Calculated properties

Task: estimate the DFT (r2SCAN) result for Ac3MoO6Cl3 [P63/m].
Answer: energy above hull 0.0 meV/atom, cohesive energy 6.03 eV/atom, density 7.19 g/cm³ and formation energy with spin-orbit coupling -3.173 eV/atom

Q: What does r2SCAN+rVV10 give for Rb2AuTaSe4 [Fddd]?
A: The energy above hull is 3 meV/atom, the cohesive energy is 4.11 eV/atom, the density is 5.75 g/cm³ and the formation energy with spin-orbit coupling is -1.033 eV/atom.

Task: estimate the r2SCAN+U result for BaMnUO6 [P312].
Answer: energy above hull 57 meV/atom and density 6.14 g/cm³

Task: estimate the r2SCAN+rVV10 result for Ga2TeS4 [I4/m].
Answer: energy above hull 8 meV/atom, cohesive energy 3.56 eV/atom, density 4.07 g/cm³ and formation energy with spin-orbit coupling -0.575 eV/atom